## hexagonal YMnO3 (P63cm)
r²SCANh results
energy of formation: -3.1 eV/atom